First-principles data

Calculations on NbIrP in P-62m, No. 189 with r2SCAN meta-GGA yield an average Bader volume per Nb atom of 12.8 Å3, an average Bader volume per Ir atom of 17.1 Å3 and an average Bader volume per P atom of 13.6 Å3.

Calculations on Zn4SSePo2 in I-42m, No. 121 (under uniaxial strain of +3% in the [110] direction, other dimensions fixed) with HSE06 hybrid DFT yield a mean distance to the closest neighbouring atom of 2.516 Å, a shortest center-to-vertex distance in the Se coordination polyhedron of 2.544 Å and a d_max from Se to its first coordination shell of 2.582 Å.

Calculations on the interface between a-Si0.5Sr0.5O1.09N0.27 and GaN with r²SCAN with hybrid band edges (remark: a learned potential made the glass; this method failed a lab check: barrier for electrons) yield a conduction band offset (CBO, Si0.5Sr0.5O1.09N0.27 minus GaN) of 2.059 eV.

Calculations on Cs2NpI2Br4 in I4/mmm with r²SCAN+U yield a Cs 5p PDOS per atom integrated over occupied states of 6.0, an occupied Cs 5p band centre relative to the VBM of -7.09 eV, a Np 6d PDOS per atom integrated over occupied states of 2.3, a Np 5f PDOS per atom integrated over occupied states of 3.9, an occupied Np 5f band centre relative to the VBM of -1.08 eV and an I 5p PDOS per atom integrated over occupied states of 5.4.

With r2SCAN meta-GGA, we obtain for LaAuSe2 in C2/m, No. 12 an average volume per atom of 30.6 Å³/atom.

With r2SCAN meta-GGA, we obtain for Cu2MnAlSe4 in I-42m, No. 121 a nearest-neighbour Al–Se distance of 2.40 Å, a nearest-neighbour Cu–Se distance of 2.41 Å and a nearest-neighbour Mn–Se distance of 2.50 Å.

With r²SCAN with spin–orbit coupling, we obtain for TlCdPS4 in P21/m, No. 11 a valence-band spin-splitting energy of 0.00 meV, a valence-band linear Rashba/Dresselhaus spin-splitting coefficient of 0.00 eV Å, a spin splitting Δ_CB of 0.00 meV and a conduction-band spin-splitting coefficient α of 0.00 eV Å.

With r2SCAN meta-GGA, we obtain for CsRbHCl in R3m, No. 160 an electron effective mass of 0.52 mₑ.

Calculations on a two-dimensional crystal of PoHgSe2 in C2/m, No. 12 (4-layer slab) with r²SCAN+D3(BJ) yield a cleavage energy of 0.53 J/m².

With HSE06 with spin–orbit coupling, we obtain for KSe3 in C2 an intrinsic electrical conductivity divided by the relaxation time at 600 K of 9.1e-05 ×10¹⁸ per Ω m s and an intrinsic electrical conductivity divided by the relaxation time at 900 K of 0.0066 ×10¹⁸ per Ω m s.

Calculations on CuMg2TeO6 in P1, No. 1 with r²SCAN+U yield a Cu 3d PDOS per atom integrated over occupied states of 9.2, an occupied Cu 3d band centre relative to the VBM of -3.14 eV, a Te 5s PDOS per atom integrated over occupied states of 0.7, an occupied Te 5s band centre relative to the VBM of -9.48 eV, a Te 5p PDOS per atom integrated over occupied states of 1.2 and an occupied Te 5p band centre relative to the VBM of -5.46 eV.

With r2SCAN meta-GGA, we obtain for YGe3 in Cmcm, No. 63 a single-crystal elastic constant C11 of 138 GPa, a single-crystal elastic constant C12 of 42.5 GPa, a single-crystal elastic constant C13 of 50.2 GPa, a single-crystal elastic constant C22 of 150 GPa, a single-crystal elastic constant C23 of 47.1 GPa and a single-crystal elastic constant C33 of 158 GPa.

With r2SCAN meta-GGA, we obtain for Ra2PdAmO6 in Fm-3m a modulus of the Pd atomic spin moment with SO coupling of 0.18 μ_B, a modulus of the Am atomic spin moment with SO coupling of 4.24 μ_B and a net μ_spin (SOC) of 4.82 μB per formula unit.

With r²SCAN with HSE06 band edges, we obtain for a EuSi2/diamond (111) stack (remark: this method failed its lab check) an n-SBH of 3.94 eV and a p-SBH of 1.35 eV.

Calculations on Ti3Mn3GeSi2 in P-62m, No. 189 (double counting: fixed, bands: r2scan, kelvin: 600) with r²SCAN+DMFT at 600 K with a fixed double counting yield a percentage of magnetic-ion-derived states at the poorer edge of the DMFT gap E_g, reported as 0 if E_g is zero or set by a wide band of 0.00 %.

Calculations on I-4 BAsO4(100) on P21/c La2SiO5(010) with r²SCAN+rVV10 yield a work of separation W_sep of 0.85 J/m², a closest atomic contact across the interface of 1.43 Å and a dipole-induced potential shift at the interface of 1.80 eV.

Calculations on BaSrMgTe3 in Pnma, No. 62 with r²SCAN+rVV10 yield an average volume per atom of 35.3 Å³/atom.

With r²SCAN+U, we obtain for CeVO3 in P21/c a linear pressure coefficient of E_g of 0.2 meV/GPa, a calculated volume deformation potential of the band gap a_V of -0.04 eV, a calculated a_V (lowest direct gap) of -0.39 eV, a fractional change in magnetic moment per fractional change in volume of 0.24 and a bulk modulus (K) of 181 GPa.

With r2SCAN meta-GGA, we obtain for LiSm2OsO6 in P21/c, No. 14 a Curie–Weiss temperature excluding 4f moments of -116 K.

With HSE06 hybrid DFT, we obtain for a F vacancy defect (VF) in SrMgF4 in Cmc21, No. 36 (position 4a, x/a = 0, y/b = 0.47, z/c = 0.39) a (+/0) charge transition level above the VBM of 7.74 eV, a (+/0) charge transition level below the CBM of 1.38 eV, a (0/-) charge transition level above the VBM of 7.89 eV and a (0/-) charge transition level below the CBM of 1.24 eV.

With r²SCAN+rVV10 shifted to the HSE06 gap, we obtain for C13H14CdCl2N2 in P2/c a zero-frequency electronic refractive index of 1.83, an optical dielectric constant of 3.36, a refractive index at 589 nm of 1.88, a static electronic birefringence of 0.110, a refractive-index anisotropy at 589 nm of 0.122 and a V_d of 22.

With DFT (PBEsol), we obtain for B2NP in P-4m2, No. 115 ((110) in-plane biaxial strain of -1.2%) (remark: without LO-TO splitting) a highest optical phonon frequency at Γ of 990 cm^-1.

With r2SCAN meta-GGA, we obtain for SrMg2La in Fm-3m an E_f of -0.07 eV per atom.

With PBEsol+DMFT, we obtain for MnGeO2 in Cmc21, No. 36 ((010) in-plane biaxial strain of -2%) a largest paramagnetic-state d-shell local moment at long times of 4.757 μ_B and a maximum instantaneous local moment of a d shell of 4.783 μ_B.

Calculations on Mn3Cu4Ge2 in P-62m, No. 189 with r²SCAN with spin–orbit coupling yield a magnetic anisotropy energy density of 0.43 MJ/m³, a μ₀H_a of 1.0 T, a magnetic hardness parameter κ of 0.70, a theoretical maximum energy product of 217 kJ/m³ and a spin-only saturation magnetization μ₀M_s of 1.05 T.

With r²SCAN+rVV10, we obtain for monolayer MoSe2 on a Pb (100) electrode a work per unit area to rigidly separate the interface of 0.375 J/m², an interlayer distance of 3.331 Å, a contact work function of 3.984 eV and a vacuum level with the sheet relative to that without it of 0.357 eV.

Calculations on Ag3BiBr2Cl6 in C2/m with r²SCAN+rVV10 yield a total magnetic moment per atom of 0.00 Bohr magnetons per atom.

Calculations on In5Se5Br in Pmn21, No. 31 with Boltzmann equation in r²SCAN yield a relative coherence contribution to the lattice thermal conductivity at 300 K (BTE, r2SCAN) of 43.00 %, a ratio of maximum to minimum directional lattice thermal conductivity at 300 K from the Boltzmann transport equation with the r2SCAN functional of 2.13, a minimum principal component of κ_ph(300 K) from the BTE at the r²SCAN level of 0.30 W m-1 K-1, a mean ratio of phonon line width to phonon frequency at 300 K (DFT-BTE, r2SCAN) of 7.40 %, a direction-averaged lattice contribution to the thermal conductivity at 300 K from Boltzmann transport theory at the r2SCAN level of 0.43 W m-1 K-1 and an isotropically averaged lattice contribution to the thermal conductivity for a crystallite size of 20 nm at 300 K (DFT, r2SCAN) of 0.35 W m-1 K-1.

With r²SCAN+rVV10, we obtain for AgPSe2 in P212121, No. 19 a Pugh ratio (K/G) of 1.16, a longitudinal speed of sound of 1.82 km s⁻¹, a transverse sound velocity of 1.15 km s⁻¹, an average sound velocity of 1.27 km s⁻¹, a Debye temperature θ_D of 128 K and a minimum lattice thermal conductivity of 0.27 W m-1 K-1.

Calculations on Hf4SnC2Te in P-6m2, No. 187 with r2SCAN meta-GGA yield a bare plasma frequency ω_pl of 4.33 eV, a root mean square (RMS) electron velocity on the Fermi surface of 6.82 ×10⁵ m/s, a product of resistivity and mean free path of 18.3 ×10⁻¹⁶ Ω m², a lowest Drude plasma frequency of 2.04 eV, a maximum Drude plasma frequency of 5.10 eV and a ρλ along the most favorable axis of 13.2 ×10⁻¹⁶ Ω m².

Calculations on the (110) K2Pd3Se4 surface in Fmmm, No. 69 (film thickness 10.9 Å) with HISS yield a WF of 4.64 eV.

Calculations on V3S4 in P63/m, No. 176 with r2SCAN meta-GGA yield a bulk modulus B of 58 GPa.